Compound & Symmetry & Method & Result \\
\hline
In2YSr & No. 123 & DFT-r2SCAN & unscreened free-electron (Drude) plasma energy 4.60 eV; energy of the lowest-lying plasmon 11.61 eV; LSPR quality factor −ε′/ε″ (λ = 633 nm) 0.11; solar absorptance of an opaque sample 40 %; visible light transmittance of a 10 nm film 19 %; energy width ΔE of the hyperbolic window 0.00 eV \\
SnAgPr & No. 186 & DFT-r2SCAN & unscreened free-electron (Drude) plasma energy 1.58 eV; lowest bare plasma energy over all polarisations 1.09 eV; energy of the lowest-lying plasmon 12.39 eV; solar absorptance of an opaque sample 49 %; visible light transmittance of a 10 nm film 23 %; energy width ΔE of the hyperbolic window 0.00 eV \\
GaIr4Ti5 & No. 123 & DFT-r2SCAN & unscreened free-electron (Drude) plasma energy 4.89 eV; lowest bare plasma energy over all polarisations 3.05 eV; energy of the lowest-lying plasmon 12.73 eV; solar absorptance of an opaque sample 40 %; visible light transmittance of a 10 nm film 25 %; energy width ΔE of the hyperbolic window 0.00 eV \\
Rh2TiHf & No. 123 & DFT-r2SCAN & unscreened free-electron (Drude) plasma energy 4.91 eV; lowest bare plasma energy over all polarisations 4.80 eV; energy of the lowest-lying plasmon 12.70 eV; solar absorptance of an opaque sample 42 %; visible light transmittance of a 10 nm film 23 %; energy width ΔE of the hyperbolic window 0.00 eV \\
Li2Mg6Pd & P-3m1 & DFT-r2SCAN & unscreened free-electron (Drude) plasma energy 6.29 eV; lowest bare plasma energy over all polarisations 5.85 eV; energy of the lowest-lying plasmon 11.14 eV; LSPR quality factor −ε′/ε″ (λ = 633 nm) 1.1; solar absorptance of an opaque sample 23 %; visible light transmittance of a 10 nm film 23 % \\
Ba4AuSb2 & R-3m & r²SCAN+rVV10 & unscreened free-electron (Drude) plasma energy 1.83 eV; lowest bare plasma energy over all polarisations 1.77 eV; energy of the lowest-lying plasmon 9.20 eV; solar absorptance of an opaque sample 66 %; visible light transmittance of a 10 nm film 38 %; energy width ΔE of the hyperbolic window 0.00 eV \\
Zn7IrSr2 & No. 115 & DFT-r2SCAN & unscreened free-electron (Drude) plasma energy 4.90 eV; lowest bare plasma energy over all polarisations 2.67 eV; energy of the lowest-lying plasmon 11.48 eV; LSPR quality factor −ε′/ε″ (λ = 633 nm) 0.95; solar absorptance of an opaque sample 29 %; visible light transmittance of a 10 nm film 33 % \\
Mg6In2N & Fm-3m & DFT-r2SCAN & unscreened free-electron (Drude) plasma energy 5.37 eV; energy of the lowest-lying plasmon 12.25 eV; LSPR quality factor −ε′/ε″ (λ = 633 nm) 0.25; solar absorptance of an opaque sample 30 %; visible light transmittance of a 10 nm film 23 %; ⟨ε2^inter⟩ (800–2500 nm) 32 \\
La3Mg4Rh4 & Immm & DFT-r2SCAN & unscreened free-electron (Drude) plasma energy 3.37 eV; lowest bare plasma energy over all polarisations 2.76 eV; energy of the lowest-lying plasmon 11.59 eV; LSPR quality factor −ε′/ε″ (λ = 633 nm) 0.16; solar absorptance of an opaque sample 40 %; visible light transmittance of a 10 nm film 21 % \\
SnNi5S2 & No. 139 & r²SCAN+rVV10 & unscreened free-electron (Drude) plasma energy 3.11 eV; lowest bare plasma energy over all polarisations 0.72 eV; energy of the lowest-lying plasmon 10.40 eV; LSPR quality factor −ε′/ε″ (λ = 633 nm) 0.27; solar absorptance of an opaque sample 41 %; visible light transmittance of a 10 nm film 26 % \\
GaPd3Sr2 & No. 194 & DFT-r2SCAN & unscreened free-electron (Drude) plasma energy 3.97 eV; lowest bare plasma energy over all polarisations 3.39 eV; energy of the lowest-lying plasmon 8.70 eV; LSPR quality factor −ε′/ε″ (λ = 633 nm) 0.31; solar absorptance of an opaque sample 41 %; visible light transmittance of a 10 nm film 35 % \\
In4Mg2Sr3 & No. 12 & DFT-r2SCAN & unscreened free-electron (Drude) plasma energy 3.07 eV; lowest bare plasma energy over all polarisations 2.69 eV; energy of the lowest-lying plasmon 10.46 eV; LSPR quality factor −ε′/ε″ (λ = 633 nm) 0.22; solar absorptance of an opaque sample 42 %; visible light transmittance of a 10 nm film 28 % \\